Crystal  Symmetry  Case  Functional  Remark  Result
Ba3 C3 Co1 N3  P6_3/m  -  r2SCAN  -  m_h (∥ ab) 3.5 m₀; m_h* (∥ c) 0.82 m₀
La3 Np1 Rb3 S8  R-3m  -  r2SCAN+rVV10  -  ΔE to next VB (same spin) 0.17 eV
Ca4 Cu1 P3  P6_3/mmc  -  r2SCAN  -  pressure coefficient of the band gap dE_g/dP -21.5 meV/GPa; calculated V(dE_g/dV) 1.09 eV; calculated V(∂E_g^dir/∂V) -4.01 eV; bulk modulus B 50.8 GPa
nickeline (NiAs)  -  -  r2SCAN  -  stiffness matrix element C11 223 GPa; stiffness matrix element C12 131 GPa; stiffness matrix element C13 98.0 GPa; stiffness matrix element C33 239 GPa; stiffness matrix element C44 63.7 GPa
Al0.3125Ga0.6875As0.625P0.375/AlP heterojunction, strained to GaAs (110)  -  -  HSE06+SOC  -  CBO (AlP − Al0.3125Ga0.6875As0.625P0.375) -0.519 eV; VBO (Al0.3125Ga0.6875As0.625P0.375 − AlP) 0.622 eV; calculated band gap of Al0.3125Ga0.6875As0.625P0.375 1.946 eV; calculated band gap of AlP 2.049 eV
As3 Ca2 Ga1 Pt7  I-4m2  -  r2SCAN  -  worst-axis ρ_0λ 141 ×10⁻¹⁶ Ω m²
TiP-type HfAs  -  -  PBEsol+SOC  -  ħω_ph at 50% of cumulative ρ(77 K) 13 meV
Cd2Pb3S3Se2  R-3m  -  r2SCAN  -  calculated direct band gap 1.104 eV
MoRuCo  P63/mmc  -  LDA  -  atomic volume 13 Å³ per atom
Br4 I3 Nb3 Se1  P3m1  -  r2SCAN+rVV10 shifted to the HSE06 gap  -  calculated onset energy in excess of the band gap E_g 0.00 eV; photon energy at which the direct absorption coefficient reaches 10 μm⁻¹ 1.71 eV; direct absorption coefficient at 589 nm 12 per μm; η_max of an ideal 0.5 μm thick solar cell (direct transitions only) 32.1 %
As2 Ca1 Co2  I4/mmm  -  r2SCAN  metallic, and in good metals electrons carry most of the heat  electronic thermal conductivity at room temperature from the Wiedemann–Franz law (PBEsol) 31 W m⁻¹ K⁻¹; B/G 1.59; speed of sound (longitudinal) 5.17 km s⁻¹; transverse sound velocity 3.02 km s⁻¹; mean sound speed 3.35 km s⁻¹; θ_Debye 394 K; theoretical minimum κ_L 0.97 W m⁻¹ K⁻¹
As3 Ga2 In1  Cc  Mg on the Ga site, 4a position with (x, y, z) = (0.5, 0.25, -0.0)  HSE06  -  transition level ε(0/1−) measured from the VBM 0.02 eV; transition level ε(0/1−) measured down from the CBM 0.99 eV
Ga1 Ir1 Zr1  P-62m  -  r2SCAN  -  imaginary dielectric function ε_2 (interband only) at 3 eV 18; imaginary dielectric function ε_2 (interband only) at 5 eV 13
Ca2 O6 Rh1 Sn1  P2_1/c  at 300 kelvin  r2SCAN  -  cubic-to-harmonic force ratio in percent at classical thermal displacements 17; four-phonon percentage of the total scattering rate of heat-carrying phonons 7; percentage of κ_lat carried by phonon coherences 7
La5As4Bi  R-3m  -  r2SCAN+SOC  -  electronic DOS in a window of about ±0.4 eV centered on the Fermi energy 0.166 states/eV per atom
Ce3 Li3 Se8 U1  R-3m  -  r2SCAN+rVV10  -  electron DOS mass m_de 7.0 m₀; CB effective density of states at room temperature 4.7e+20 cm^-3; energy offset of the next same-spin conduction band 0.08 eV; energy offset to the CBM of the other spin channel 0.67 eV; DOS effective mass m*_DOS (holes) 21 m₀; hole effective density of states (Nv) at room temperature 2.5e+21 cm^-3